Simulation summary

K(H₂SO₄)(HSO₄) in P2₁/c, No. 14 / r²SCAN / hole mass (along b): 11 m_e / hole mass (at 4° from the normal to the bc plane): 30 m_e
Rb2LiRuCl6 in P-3m1 / r²SCAN+rVV10 / hole mass (in the ab plane): 6.7 m_e / hole mass (along c): 5.4 m_e
Bi2HfS5 in Cmcm / r²SCAN+rVV10 / hole mass (along a): 0.37 m_e / hole mass (along c): 0.69 m_e / hole mass (along b): 3.7 m_e
YAg₃Te₃ in R3̄, No. 148 / r²SCAN+rVV10 / hole mass (in the ab plane): 0.36 m_e / hole mass (along c): 0.68 m_e
CoRuAsO₆ in P3̄1c, No. 163 / r²SCAN+U / hole mass (in the ab plane): 3.6 m_e / hole mass (along c): 4.2 m_e
CsNdNb2O7 in Pmc21 / r²SCAN / hole mass (along c): 5.4 m_e / hole mass (along a): 6.9 m_e / hole mass (along b): 14 m_e
Y₂MoTe₃O₁₂ in Pnma, No. 62 / r²SCAN+rVV10 / hole mass (along b): 1.5 m_e / hole mass (along c): 6.3 m_e / hole mass (along a): 14 m_e
BePtF₆ in R3̄, No. 148 / r²SCAN / hole mass (in the ab plane): 4.0 m_e / hole mass (along c): 2.9 m_e
CsTcO4 in Pnma / r²SCAN / hole mass (along b): 6.9 m_e / hole mass (along a): 31 m_e / hole mass (along c): 32 m_e
NaCdF₃ in R3c, No. 161 / r²SCAN / hole mass (in the ab plane): 2.7 m_e / hole mass (along c): 2.0 m_e
RbPbRhCl₆ in P312, No. 149 / r²SCAN+rVV10 / hole mass (in the ab plane): 6.9 m_e / hole mass (along c): 3.2 m_e
Rb₂TcBrCl₅ in I4mm, No. 107 / r²SCAN+rVV10 / hole mass (in the ab plane): 1.8 m_e / hole mass (along c): 50 m_e
Sr₃OS₂ in P3̄m1, No. 164 / r²SCAN / hole mass (in the ab plane): 0.84 m_e / hole mass (along c): 1.7 m_e
Gd3MnAlS7 in P63 / r²SCAN / hole mass (in the ab plane): 7.0 m_e / hole mass (along c): 3.0 m_e
KSrPmBr₆ in P3̄1c, No. 163 / r²SCAN+rVV10 / hole mass (in the ab plane): 9.8 m_e / hole mass (along c): 1.2 m_e
Ag₃Sc(PO₄)₂ in C2/m, No. 12 / r²SCAN / hole mass (normal to the ab plane): 2.8 m_e / hole mass (along b): 18 m_e / hole mass (along a): 22 m_e
FrBiCdCl6 in P312 / r²SCAN+rVV10 / hole mass (in the ab plane): 28 m_e / hole mass (along c): 20 m_e
Rb₂PbSnBi₂ in P3m1, No. 156 / r²SCAN+rVV10 / hole mass (in the ab plane): 0.31 m_e / hole mass (along c): 0.16 m_e
Rb₂NaNp₃O₁₂ in R3̄m, No. 166 / r²SCAN / hole mass (in the ab plane): 5.7 m_e / hole mass (along c): 19 m_e
vanadium dioxide (VO₂) in Imm2, No. 44 / r²SCAN+U / hole mass (along a): 3.4 m_e / hole mass (along b): 18 m_e / hole mass (along c): 21 m_e
YbBO3 in R-3c / r²SCAN / hole mass (in the ab plane): 2.4 m_e / hole mass (along c): 3.9 m_e
Cs₅RuO₄F₂ in Amm2, No. 38 / r²SCAN+rVV10 / hole mass (along c): 5.2 m_e / hole mass (along b): 32 m_e
Sr₂InS₄ in P1̄, No. 2 / r²SCAN+rVV10 / hole mass (at 7° from b): 1.6 m_e / hole mass (at 6° from a): 2.3 m_e
InMo₂O₇F in P2/c, No. 13 / r²SCAN / hole mass (along a): 0.98 m_e / hole mass (along c): 4.8 m_e
GdPSe₂S₂ in P1̄, No. 2 / r²SCAN+rVV10 / hole mass (at 13° from b): 0.88 m_e / hole mass (at 15° from the normal to the ab plane): 1.6 m_e / hole mass (at 8° from a): 3.3 m_e
Sr₂CdRhO₆ in P2₁/c, No. 14 / r²SCAN / hole mass (at 5° from the normal to the ab plane): 5.0 m_e / hole mass (at 5° from a): 8.6 m_e / hole mass (along b): 20 m_e
As₂Se₂Cl in P1̄, No. 2 / r²SCAN+rVV10 / hole mass (at 3° from [1−11]): 0.52 m_e / hole mass (at 27° from [10−1]): 1.5 m_e / hole mass (at 16° from [011]): 5.2 m_e
gallium oxide (Ga₂O₃) in P6₃/mmc, No. 194 / r²SCAN / hole mass (in the ab plane): 4.8 m_e / hole mass (along c): 0.54 m_e
PdCrPaO6 in P-31c / r²SCAN / hole mass (in the ab plane): 9.2 m_e / hole mass (along c): 6.5 m_e
LiH₂I in Cmcm, No. 63 / r²SCAN+rVV10 / hole mass (along b): 1.5 m_e / hole mass (along c): 2.8 m_e / hole mass (along a): 2.9 m_e
C₆H₁₄N₄O₆Zn in P1̄, No. 2 / r²SCAN+rVV10 / hole mass (at 7° from c): 42 m_e
BiBSe₃O₉ in P2₁/c, No. 14 / r²SCAN / hole mass (along b): 1.7 m_e / hole mass (at 6° from a): 1.8 m_e / hole mass (at 6° from the normal to the ab plane): 11 m_e